Computed values

ThReI (space group R-3m) by r²SCAN+rVV10 => volume-normalized absorption cross section of a small nanosphere in water (400–700 nm) 10 μm²/μm³, volume-normalized absorption cross section of a small nanosphere in water (700–1350 nm) 5.3 μm²/μm³
RbNdTe₂ (space group R-3m), electrons in the conduction band by DFT-HSE06 => highest power factor normalised by the relaxation time at 300 K 13 ×10¹⁰ W/(m K² s), highest power factor normalised by the relaxation time at 600 K 35 ×10¹⁰ W/(m K² s), highest power factor normalised by the relaxation time at 900 K 62 ×10¹⁰ W/(m K² s)
Cs₂MgPo₂ (space group Ibam) by r²SCAN+rVV10 => calculated lowest direct bandgap including spin-orbit interaction 1.66 eV
MgNi₆Si₄ (space group P-6m2) by DFT-r2SCAN => average atomic basin volume of magnesium from Bader analysis 5.6 Å3, average atomic basin volume of nickel from Bader analysis 12.5 Å3, average atomic basin volume of silicon from Bader analysis 12.9 Å3
BiInSb₂Te₆, two-dimensional crystal by DFT-PBEsol (remark: doubtful) => electron affinity 4.81 eV
Sc₃RuZn₈ (space group P3m1) by DFT-r2SCAN => cell volume per atom 15.5 Å³/atom
CsAsSe₂ (space group Pbca) by r²SCAN+rVV10 => average electron effective mass 0.89 m₀
AgGe₂TeSe₂ (space group Cmc2₁) by r²SCAN+rVV10 => spectral position of the reflectivity minimum 700 nm, reflectivity at the dip 21 %
Hf₂ZrCuN (space group P4/mmm) by DFT (LDA) => cell volume per atom 16.0 Å³/atom
Cu2ScGaO4 (space group P-3m1) by DFT-r2SCAN => energy above hull (E_hull) 38 meV/atom, cohesive energy E_c 5.27 eV/atom, calculated density 5.37 g/cc
Na₂SnSi₃O₉ (space group P6₃/m) by DFT-HSE06 => calculated minimum direct band gap 5.94 eV, calculated E_g^SOC 5.62 eV, calculated density 3.43 g/cc, formation energy ΔE_cp relative to the most competing phases 11 meV/atom
Ni₅Al (space group P-62m) by DFT-r2SCAN => volume-normalized absorption cross section of a small nanosphere in water (400–700 nm) 19 μm²/μm³, volume-normalized absorption cross section of a small nanosphere in water (700–1350 nm) 4.0 μm²/μm³
K₃SiTe₃ (space group C2/m) by r²SCAN+rVV10 => pressure derivative of the band gap 53.5 meV/GPa, calculated hydrostatic deformation potential of the gap (dE_g/dlnV) -0.92 eV, calculated logarithmic volume derivative of the minimum direct bandgap -0.46 eV, B 17.2 GPa
MnO₃ (space group P2/c), double counting: fixed, bands: pbesol, kelvin: 600 by PBEsol+DMFT at 600 K with a fixed double counting, paramagnetic => PM-state E_gap (DMFT) 0.0 eV, effective mass enhancement from dynamical mean-field theory 1.35, linear specific-heat coefficient γ (DMFT, per f.u.) 6.3 mJ/(mol K²), largest long-lived local moment of the paramagnet along a single axis from dynamical mean-field theory 0.38 μ_B, largest equal-time local moment ⟨m_z²⟩^(1/2) from dynamical mean-field theory (DMFT) 1.88 μ_B
Fm-3m Al(111) on R-3m Ti5Al2C3(0001), fit 2 by r²SCAN+rVV10 => work of separation 3.64 J/m², shortest interatomic distance across the interface 2.65 Å, work function of Al minus that of Ti₅Al₂C₃ -0.791 eV
amorphous Si69N16H15 at 2.211 g/cm³ by r²SCAN+rVV10 (remark: a learned potential made the glass; this method failed its lab check; its conductivities tend to be low) => κ_AF at 300 K 0.640 W/m·K, thermal diffusivity coefficient at 300 K 0.373 mm²/s
Ho2OsGe2 (space group C2/m) by DFT-r2SCAN => N(E_F) with SOC 0.44 per eV per atom
NaAlSe₂ (space group I4/mcm), electrons in the conduction band by r²SCAN + SOC => Seebeck coefficient at 600 K and a carrier concentration of 1e+18 cm⁻³ -388 μV/K, Seebeck coefficient at 600 K and a carrier concentration of 1e+19 cm⁻³ -199 μV/K, Seebeck coefficient at 600 K and a carrier concentration of 1e+20 cm⁻³ -66 μV/K
RuMo2Se4 (space group P-1) by DFT-r2SCAN => stiffness coefficient c44 17.7 GPa, stiffness coefficient c55 20.2 GPa, stiffness coefficient c66 21.3 GPa, stiffness coefficient c14 1.8 GPa, stiffness coefficient c15 2.0 GPa, stiffness coefficient c16 -2.0 GPa
CaPt₂Al₂ (space group P4/nmm) by DFT-r2SCAN => interband contribution to ε_2 at 0.5 eV 91, interband contribution to ε_2 at 0.75 eV 67, interband contribution to ε_2 at 1 eV 53, interband contribution to ε_2 at 1.25 eV 35, interband contribution to ε_2 at 1.5 eV 29, interband contribution to ε_2 at 2 eV 14
Ag₆SnWS₈ (space group F-43m) by DFT-r2SCAN => formation enthalpy -0.30 eV/atom
NH₄Fe(HAsO₄)₂ (space group P-1) by r²SCAN+U => 2p orbital population per N atom (occupied states) 4.4, band center ε_2p − E_VBM of occupied N states -6.69 eV, 1s orbital population per H atom (occupied states) 0.4, band center ε_1s − E_VBM of occupied H states -7.54 eV, 3d orbital population per Fe atom (occupied states) 5.6, band center ε_3d − E_VBM of occupied Fe states -5.93 eV
GaSeCl (space group Pmn2₁) by r²SCAN+rVV10 => calculated bandgap in the monolayer limit 3.41 eV
ordered MoSe₀.₅S₁.₅ (space group P-6m2) by r²SCAN+rVV10 and r²SCAN => hole Fröhlich parameter α_h 0.017, h⁺ polaron binding energy 0.68 meV, effective mass of the hole polaron 0.77 m₀
HgGaI (space group P3m1) by r²SCAN+rVV10 => first-neighbor distance r(Hg–Ga) 2.90 Å, first-neighbor distance r(Ga–I) 3.11 Å
Hf6NiAs2 (space group P-62m) by DFT-r2SCAN => average Bader charge of Hf 0.96 e, average Bader charge of Ni -2.04 e, average Bader charge of As -1.87 e
ScO₂ (space group C2/m), under uniaxial strain of -1.5% in the [100] direction by HSE06+BSE => lowest direct exciton binding energy 0.700 eV, energy of the lowest optically active exciton 4.704 eV, refractive index at λ = 589 nm from the Bethe–Salpeter equation 2.171
crystalline IrMo–a-ZrO₂ interface, with 7 interfacial O atoms per nm² by r²SCAN with HSE06 band edges (remark: a learned potential made the glass; doubtful) => E_F − E_v at the interface 2.687 eV
BaFeZnAs₂ (space group P4/nmm) by revTPSS => cell volume per atom 21.2 Å³/atom
Ni₆FeIr (space group P-3m1) by DFT-PBEsol => cell volume per atom 11.0 Å³/atom
AgSeO₄ (space group C2/c) by DFT-r2SCAN => silver phonon band centre 134 cm-1, selenium phonon band centre 318 cm-1, oxygen phonon band centre 436 cm-1
clinopyroxene ZnSiO3 (space group C2/c), interstitial Si, in the growth that favours it most by r²SCAN with HSE06 band edges (remark: further charges may be stable) => E_form at the VBM (q = +2) -1.51 eV, E_form at the VBM (q = 0) 6.97 eV